Simulation summary

Q: What does DFT (r2SCAN) give for cubic IrPtSr2Zn6 in Fm-3m?
A: The energy above hull (E_hull) is 51 meV atom⁻¹, the cohesive energy is 2.93 eV atom⁻¹, the DOS at the Fermi level is 0.19 per eV per atom, the bare Sommerfeld coefficient is 4.4 mJ/(mol K²), the mass per unit volume is 7.10 g/cc and the formation energy E_f calculated with spin–orbit coupling (SOC) is -0.406 eV atom⁻¹.

Q: What does DFT (r2SCAN) give for Sr2Pt3O9 in I23?
A: The energy above hull (E_hull) is 0.0 meV atom⁻¹, the cohesive energy is 4.70 eV atom⁻¹, the DOS at the Fermi level is 0.38 per eV per atom, the bare Sommerfeld coefficient is 12.3 mJ/(mol K²), the mass per unit volume is 7.51 g/cc and the formation energy E_f calculated with spin–orbit coupling (SOC) is -1.429 eV atom⁻¹.

Task: estimate the DFT (r2SCAN) result for EuIrGe2 in Cmcm.
Answer: energy above hull (E_hull) 0.0 meV atom⁻¹, cohesive energy 4.99 eV atom⁻¹, DOS at the Fermi level 0.73 per eV per atom, bare Sommerfeld coefficient 6.88 mJ/(mol K²), mass per unit volume 9.91 g/cc and formation energy E_f calculated with spin–orbit coupling (SOC) -0.727 eV atom⁻¹

Q: What does DFT (r2SCAN) give for LaMgGaGe2 in P3m1?
A: The energy above hull (E_hull) is 29 meV atom⁻¹, the cohesive energy is 3.84 eV atom⁻¹, the DOS at the Fermi level is 0.03 per eV per atom, the bare Sommerfeld coefficient is 0.40 mJ/(mol K²) and the mass per unit volume is 5.32 g/cc.

Task: estimate the r2SCAN+rVV10 result for rhombohedral Sb3Se8Tl3V in R-3m.
Answer: energy above hull (E_hull) 28 meV atom⁻¹, cohesive energy 3.25 eV atom⁻¹, DOS at the Fermi level 0.21 per eV per atom, bare Sommerfeld coefficient 7.5 mJ/(mol K²), mass per unit volume 6.54 g/cc and formation energy E_f calculated with spin–orbit coupling (SOC) -0.425 eV atom⁻¹

Q: What does DFT (r2SCAN) give for SrMg4Zn in Pmma?
A: The energy above hull (E_hull) is 9 meV atom⁻¹, the cohesive energy is 1.79 eV atom⁻¹, the DOS at the Fermi level is 0.45 per eV per atom, the bare Sommerfeld coefficient is 6.30 mJ/(mol K²) and the mass per unit volume is 2.71 g/cc.

Q: What does DFT (r2SCAN) give for cubic BCRu6Sc2 in Fm-3m?
A: The energy above hull (E_hull) is 80 meV atom⁻¹, the cohesive energy is 6.28 eV atom⁻¹, the DOS at the Fermi level is 0.90 per eV per atom, the bare Sommerfeld coefficient is 21.3 mJ/(mol K²) and the mass per unit volume is 8.80 g/cc.

Q: What does DFT (r2SCAN) give for HoAs in Fm-3m?
A: The energy above hull (E_hull) is 0.0 meV atom⁻¹, the DOS at the Fermi level is 0.08 per eV per atom, the bare Sommerfeld coefficient is 0.38 mJ/(mol K²) and the mass per unit volume is 8.28 g/cc.

Q: What does DFT (r2SCAN) give for Bi3O3S in R-3?
A: The energy above hull (E_hull) is 124 meV atom⁻¹, the cohesive energy is 3.54 eV atom⁻¹, the DOS at the Fermi level is 0.25 per eV per atom, the bare Sommerfeld coefficient is 4.06 mJ/(mol K²), the mass per unit volume is 8.31 g/cc and the formation energy E_f calculated with spin–orbit coupling (SOC) is -0.777 eV atom⁻¹.

Q: What does DFT (r2SCAN) give for orthorhombic Al2Cu2Ga in Pmmn?
A: The energy above hull (E_hull) is 33 meV atom⁻¹, the cohesive energy is 3.72 eV atom⁻¹, the DOS at the Fermi level is 0.17 per eV per atom, the bare Sommerfeld coefficient is 2.05 mJ/(mol K²) and the mass per unit volume is 5.71 g/cc.

Task: estimate the DFT (r2SCAN) result for tetragonal Co6GeSi in P4/mmm.
Answer: energy above hull (E_hull) 40 meV atom⁻¹, cohesive energy 4.72 eV atom⁻¹, DOS at the Fermi level 0.58 per eV per atom, bare Sommerfeld coefficient 10.88 mJ/(mol K²) and mass per unit volume 8.43 g/cc

Task: estimate the DFT (r2SCAN) result for rhombohedral Mn3VZr2 in R-3m.
Answer: energy above hull (E_hull) 0.0 meV atom⁻¹, cohesive energy 4.46 eV atom⁻¹, DOS at the Fermi level 0.50 per eV per atom, bare Sommerfeld coefficient 7.14 mJ/(mol K²) and mass per unit volume 6.61 g/cc

Task: estimate the DFT (r2SCAN) result for hexagonal AgCaLa in P-62m.
Answer: energy above hull (E_hull) 85 meV atom⁻¹, cohesive energy 3.09 eV atom⁻¹, DOS at the Fermi level 1.02 per eV per atom, bare Sommerfeld coefficient 7.20 mJ/(mol K²) and mass per unit volume 5.09 g/cc

Q: What does DFT (r2SCAN) give for tetragonal Al4AuCo3 in P4/mmm?
A: The energy above hull (E_hull) is 49 meV atom⁻¹, the cohesive energy is 4.45 eV atom⁻¹, the DOS at the Fermi level is 0.23 per eV per atom, the bare Sommerfeld coefficient is 4.32 mJ/(mol K²), the mass per unit volume is 7.90 g/cc and the formation energy E_f calculated with spin–orbit coupling (SOC) is -0.468 eV atom⁻¹.

Q: What does DFT (r2SCAN) give for rhombohedral Ga2La2YZn2 in R-3m?
A: The energy above hull (E_hull) is 92 meV atom⁻¹, the cohesive energy is 3.44 eV atom⁻¹, the DOS at the Fermi level is 0.71 per eV per atom, the bare Sommerfeld coefficient is 11.69 mJ/(mol K²) and the mass per unit volume is 6.69 g/cc.

Task: estimate the DFT (r2SCAN) result for hexagonal Ga4LaNi6 in P-6m2.
Answer: energy above hull (E_hull) 48 meV atom⁻¹, cohesive energy 4.33 eV atom⁻¹, DOS at the Fermi level 0.62 per eV per atom, bare Sommerfeld coefficient 16.2 mJ/(mol K²) and mass per unit volume 8.27 g/cc